rhombohedral RhCaSr₃O₆ in R3̄c, (101̄1) surface plane, outermost layer Sr, subsurface O, from the bulk band edges by r²SCAN → surface electron affinity 3.07 eV